DFT results

Mo$_{3}$Sc (space group P4/nmm, no. 129) by PBEsol => net moment 0.00 μB/formula unit
TaTi$_{3}$C$_{4}$ (space group Pm$\bar{3}$m, no. 221) by r2SCAN => magnetic moment per formula unit 0.00 μB
vanadium platinum selenide (VPtSe4) (space group No. 12) by vdW-DF2 (remark: another spin order may be lower) => magnetic moment per formula unit 1.26 μB
Ga$_{4}$CrTi$_{7}$ (space group P6$_{3}$/mmc, no. 194) by r2SCAN => M$_{tot}$ 1.40 μB per formula unit
ScGe3As5 (space group R3m) by r²SCAN+rVV10 => total magnetic moment 0.00 μB per formula unit
AuFe$_{2}$Mn (space group P4mm, no. 99) by r2SCAN => net magnetic moment 0.00 μB per formula unit
Y2MgSn2 (space group P4/mbm) by r2SCAN => magnetic moment 0.00 μB per formula unit
calcite-type AlBO$_{3}$ by r²SCAN0 => net moment 0.00 μB/formula unit
NbTa$_{15}$CuAg$_{15}$O$_{48}$ (space group R3, no. 146) by r²SCANh => M$_{tot}$ 0.00 μB per formula unit
PdRhFe (space group P4/nmm, no. 129) by r2SCAN (remark: another spin order may be lower) => magnetic moment 3.73 μB/formula unit
Pt$_{7}$Ni$_{5}$ (space group P$\bar{1}$, no. 2) by r2SCAN => total magnetic moment 7.1 μB/formula unit
NaNpSnBr6 (space group P-31c) by r²SCAN+U => magnetic moment 4.00 μB/formula unit
BiW (space group Pnma, no. 62) by r²SCAN+rVV10 => total spin moment per formula unit 0.00 μB
CrFeNiCu (space group P4mm) by PBEsol (remark: another spin order may be lower) => total magnetization per formula unit 2.52 Bohr magnetons
BI$_{3}$ (space group P6$_{3}$/m, no. 176) by r²SCAN+D4 => magnetic moment 0.00 μB/formula unit
RbAgMnTe2 (space group Cmme) by r²SCAN+rVV10 => net moment 0.00 μB/formula unit
SrTa4C4 (space group I4/m) by PBEsol => magnetic moment 0.00 μB per formula unit
Ru$_{2}$Tm$_{3}$Ge$_{3}$ (space group Cmcm, no. 63) by PBEsol (remark: 4f moments left out) => total spin moment 0.00 μB/formula unit
GaInGeTe (space group Pmma, no. 51) by r²SCAN+rVV10 => net magnetic moment 0.00 μB per formula unit
Ni2Pd5Au2 (space group P-1) by r2SCAN => magnetic moment 3.05 μB per formula unit
RuMg$_{3}$O$_{5}$ (space group Cc, no. 9) by r2SCAN => total magnetic moment 0.00 μB/formula unit
NpRh$_{3}$Tl$_{3}$S$_{8}$ (space group R$\bar{3}$m, no. 166) by r2SCAN => magnetic moment 2.94 μB/formula unit
Sn$_{2}$Zn (space group I4/mcm, no. 140) by r²SCAN+rVV10 => magnetic moment per formula unit 0.00 μB
HfRb$_{2}$O$_{3}$ (space group Cmcm, no. 63) by r2SCAN => magnetic moment per formula unit 0.00 μB
Al$_{16}$Zn$_{8}$Li$_{16}$Se$_{37}$S$_{2}$ (space group P1, no. 1) by r2SCAN => net moment 0.00 μB/formula unit
GaInNi$_{12}$Fe$_{2}$ (space group I4/mmm, no. 139) by r2SCAN (remark: another spin order may be lower) => magnetic moment per formula unit 12.40 μB
elpasolite VKRb$_{2}$F$_{6}$ by WC => net moment 2.0 μB/formula unit
RhI2Cl (space group C2/c) by r²SCAN+rVV10 => total magnetic moment 0.00 μB per formula unit
CuTe$_{2}$O$_{4}$Br (space group Pca2$_{1}$, no. 29) by r²SCAN+rVV10 => magnetic moment 0.00 μB per formula unit
Sc3InO6 (space group Ia-3) by r2SCAN => net magnetic moment 0.00 μB per formula unit
MnLa$_{2}$O$_{2}$ (space group I4/mmm, no. 139) by PBEsol (remark: not the ground state) => total spin moment 4.03 μB per formula unit
CrIn$_{2}$FeO$_{6}$ (space group R3, no. 146) by HSE06 => total spin moment 2.0 μB/formula unit